Computed values

C15 ZrZn2 was studied in DFT (PBEsol), where its unit-cell volume equals 386.6 Å³, its number of atoms in the cell equals 24 and its volume per atom equals 16.11 Å³.